* KTlZn2P2 (P-3m1): PET-OMat-S (machine-learned potential) single-crystal elastic constant C44 15.61 GPa, Poisson's ratio (Hill) 0.236, longitudinal wave velocity of the polycrystalline aggregate 3.770 km/s, speed of sound (shear waves, polycrystal) 2.216 km/s, Debye characteristic temperature from elastic data 251.0 K
* Co$_{8}$Al$_{16}$B (R-3m, No. 166), NM calculation: r2SCAN heat of formation -0.27 eV atom⁻¹